DFT results

According to r2SCAN+rVV10, rhombohedral caesium lead chloride (CsPbCl$_{3}$) (R$\bar{3}$, #148) has a density of 3.95 g/cm3, an energy above the convex hull of competing phases of 61 meV per atom and a cohesive energy of 3.34 eV per atom. As measured, CsPbCl3 (cubic perovskite, Pm-3m) has a density of 4.168 g/cm³ (323 K, X-ray density).
At the r2SCAN+rVV10 level, orthorhombic BaNbO$_{2}$N (Pmc2$_{1}$, #26) (remark: without LO-TO splitting) shows a highest phonon wavenumber at q = 0 (without LO–TO splitting) of 937 1/cm.
According to r2SCAN linear response, V3O4 (I41md) (transition: Néel) has a Curie-Weiss temperature from linear response of -97 K and a spin-wave bandwidth (linear response) of 236 meV.
According to MS2, the (110) surface of cubic FeMn (Pm$\bar{3}$m, #221) (5.9 Å film) has a theoretical bandgap energy of 0.00 eV.
At the HSE06 level, CoAlSb2Se6 (P21/m) shows a theoretical minimum direct band gap of 1.44 eV.
At the r2SCAN level, orthorhombic Li$_{2}$Ni$_{3}$F$_{12}$ (Cmm2, #35) shows a density of 3.92 g/cm3, an energy above the convex hull of competing phases of 39 meV per atom and a cohesive energy of 3.80 eV per atom.
At the r2SCAN level, half-Heusler CePtBi shows a density of 11.16 g/cm3, an energy above the convex hull of competing phases of -97 meV per atom and a cohesive energy of 5.10 eV per atom.
According to HSE06, trigonal MgBe$_{2}$N$_{2}$ (P$\bar{3}$m1, #164) has a net spin moment of 0.00 μ_B/atom.
At the HSE06 level, rhombohedral K$_{4}$BeSb$_{2}$ (R$\bar{3}$m, #166) shows a theoretical minimum direct band gap of 1.69 eV.
According to PBE, cubic Co$_{3}$NiSi$_{8}$ (Pm$\bar{3}$m, #221) has a mean atomic volume of 12.9 Å³/atom.
According to LDA, a Ni-on-Si substitution (Ni$_\text{Si}$) in tetragonal ditantalum silicide (Ta$_{2}$Si) (I4/mcm, #140) (1 in 8) has a DOS within ~0.4 eV of E$_{F}$ of 0.575 states/eV per atom.
At the SevenNet-0 (machine-learned potential) level, trigonal NiCuAl (P3m1, #156) shows a mean atomic volume of 12.5 Å³/atom.